Computed values

HSE06 + spin-orbit coupling gives HfZnBa2S5 [Cmc21] a undoped conductivity over relaxation time (a, 900 K) of 0.00011 ×10¹⁸ per Ω m s, a undoped conductivity over relaxation time (b, 900 K) of 1.1e-05 ×10¹⁸ per Ω m s and a undoped conductivity over relaxation time (c, 900 K) of 3.6e-05 ×10¹⁸ per Ω m s.
HSE06 + spin-orbit coupling gives SrP3 [C2/m] a undoped conductivity over relaxation time (best conducting, 300 K) of 0.0040 ×10¹⁸ per Ω m s, a undoped conductivity over relaxation time (best conducting, 600 K) of 0.21 ×10¹⁸ per Ω m s, a undoped conductivity over relaxation time (best conducting, 900 K) of 1.0 ×10¹⁸ per Ω m s, a undoped conductivity over relaxation time (second, 300 K) of 0.0020 ×10¹⁸ per Ω m s, a undoped conductivity over relaxation time (second, 600 K) of 0.13 ×10¹⁸ per Ω m s and a undoped conductivity over relaxation time (second, 900 K) of 0.64 ×10¹⁸ per Ω m s.
HSE06 + spin-orbit coupling predicts that monoclinic BaBiO3 [C2/m] has a undoped conductivity over relaxation time (best conducting, 600 K) of 0.050 ×10¹⁸ per Ω m s, a undoped conductivity over relaxation time (best conducting, 900 K) of 0.56 ×10¹⁸ per Ω m s, a undoped conductivity over relaxation time (second, 600 K) of 0.035 ×10¹⁸ per Ω m s, a undoped conductivity over relaxation time (second, 900 K) of 0.42 ×10¹⁸ per Ω m s, a undoped conductivity over relaxation time (third, 600 K) of 0.029 ×10¹⁸ per Ω m s and a undoped conductivity over relaxation time (third, 900 K) of 0.36 ×10¹⁸ per Ω m s.
HSE06 + spin-orbit coupling predicts that Al4ThC4 [I4/m] has a undoped conductivity over relaxation time (300 K) of 0.0028 ×10¹⁸ per Ω m s, a undoped conductivity over relaxation time (600 K) of 0.25 ×10¹⁸ per Ω m s and a undoped conductivity over relaxation time (900 K) of 1.5 ×10¹⁸ per Ω m s.
r2SCAN + spin-orbit coupling predicts that Cu2O3 [Fdd2] (remark: The undoped crystal's own electrons and holes change the coefficient by 10 μV/K or more up to 10¹⁸ per cm³ at 300 K, up to 10²⁰ at 600 K and up to 10²¹ at 900 K, and the second set's often at heavier doping and lower temperature too. Those values, of which some even have their sign reversed, hang on the gap, and on giving electrons and holes the same relaxation time. r2SCAN usually makes a gap too narrow. HSE06 gives these bands a gap of 1.52 eV; The holes are so heavy that they may hop rather than move in bands, which the calculation assumes) has a undoped conductivity over relaxation time (300 K) of 0.0048 ×10¹⁸ per Ω m s, a undoped conductivity over relaxation time (600 K) of 0.63 ×10¹⁸ per Ω m s and a undoped conductivity over relaxation time (900 K) of 3.5 ×10¹⁸ per Ω m s.
r2SCAN + spin-orbit coupling predicts that HfSc2Ag2S6 [P-31m] (remark: The undoped crystal's own electrons and holes change the coefficient by 10 μV/K or more up to 10¹⁸ per cm³ at 900 K, and the second set's often at heavier doping and lower temperature too. Those values hang on the gap, and on giving electrons and holes the same relaxation time. r2SCAN usually makes a gap too narrow. HSE06 gives these bands a gap of 1.82 eV) has a undoped conductivity over relaxation time (600 K) of 9.6e-05 ×10¹⁸ per Ω m s and a undoped conductivity over relaxation time (900 K) of 0.0097 ×10¹⁸ per Ω m s.
HSE06 + spin-orbit coupling predicts that Sb2Te5 [C2/m] has a undoped conductivity over relaxation time (third, 300 K) of 3.8e-05 ×10¹⁸ per Ω m s, a undoped conductivity over relaxation time (third, 600 K) of 0.011 ×10¹⁸ per Ω m s and a undoped conductivity over relaxation time (third, 900 K) of 0.092 ×10¹⁸ per Ω m s.
HSE06 + spin-orbit coupling predicts that AlCuTeS [I212121] has a undoped conductivity over relaxation time (a, 900 K) of 0.00020 ×10¹⁸ per Ω m s, a undoped conductivity over relaxation time (b, 900 K) of 0.00019 ×10¹⁸ per Ω m s and a undoped conductivity over relaxation time (c, 900 K) of 0.00016 ×10¹⁸ per Ω m s.
r2SCAN + spin-orbit coupling predicts that RuTbAsO [P4/nmm] (remark: The undoped crystal's own electrons and holes change the coefficient by 10 μV/K or more up to 10²¹ per cm³ at 300 K, up to 10²¹ at 600 K and up to 10²¹ at 900 K, and the second set's often at heavier doping and lower temperature too. Those values hang on the overlap, and on giving electrons and holes the same relaxation time. r2SCAN can close a real gap. In the DFT code and without spin-orbit coupling, HSE06 gives these bands no gap) has a undoped conductivity over relaxation time (300 K) of 150 ×10¹⁸ per Ω m s, a undoped conductivity over relaxation time (600 K) of 150 ×10¹⁸ per Ω m s and a undoped conductivity over relaxation time (900 K) of 150 ×10¹⁸ per Ω m s.
r2SCAN + spin-orbit coupling gives SrSnSeS [Pmm2] (remark: The undoped crystal's own electrons and holes change the coefficient by 10 μV/K or more up to 10¹⁸ per cm³ at 600 K and up to 10¹⁹ at 900 K, and the second set's often at heavier doping and lower temperature too. Those values hang on the gap, and on giving electrons and holes the same relaxation time. r2SCAN usually makes a gap too narrow. HSE06 gives these bands a gap of 0.47 eV) a undoped conductivity over relaxation time (a, 300 K) of 0.0014 ×10¹⁸ per Ω m s, a undoped conductivity over relaxation time (a, 600 K) of 0.086 ×10¹⁸ per Ω m s, a undoped conductivity over relaxation time (a, 900 K) of 0.48 ×10¹⁸ per Ω m s, a undoped conductivity over relaxation time (b, 300 K) of 0.0023 ×10¹⁸ per Ω m s, a undoped conductivity over relaxation time (b, 600 K) of 0.16 ×10¹⁸ per Ω m s and a undoped conductivity over relaxation time (b, 900 K) of 0.85 ×10¹⁸ per Ω m s.
r2SCAN + spin-orbit coupling gives Ge3Te2Se [P3m1] (remark: The undoped crystal's own electrons and holes change the coefficient by 10 μV/K or more up to 10¹⁸ per cm³ at 600 K and up to 10¹⁹ at 900 K, and the second set's often at heavier doping and lower temperature too. Those values, of which some even have their sign reversed, hang on the gap, and on giving electrons and holes the same relaxation time. r2SCAN usually makes a gap too narrow. HSE06 gives these bands a gap of 0.57 eV) a undoped conductivity over relaxation time (600 K) of 0.15 ×10¹⁸ per Ω m s and a undoped conductivity over relaxation time (900 K) of 1.2 ×10¹⁸ per Ω m s.
HSE06 + spin-orbit coupling predicts that Sn2Zn2SbP3 [C2] has a undoped conductivity over relaxation time (600 K) of 0.00015 ×10¹⁸ per Ω m s and a undoped conductivity over relaxation time (900 K) of 0.0079 ×10¹⁸ per Ω m s.